Hf2TaInC2 (P63/mmc); DFT-r2SCAN; energy above hull (E_hull): 3 meV atom⁻¹; cohesive energy per atom: 7.21 eV/atom; density of states at the Fermi energy: 0.23 per eV per atom; Sommerfeld constant without mass enhancement: 3.30 mJ/(mol K²); density: 12.28 g/cc; formation energy per atom including spin-orbit coupling: -0.827 eV/atom
Ca₆MgAg₅ (P2/m); DFT-r2SCAN; energy above hull (E_hull): 52 meV atom⁻¹; cohesive energy per atom: 2.61 eV/atom; density of states at the Fermi energy: 0.87 per eV per atom; Sommerfeld constant without mass enhancement: 24.5 mJ/(mol K²); density: 4.29 g/cc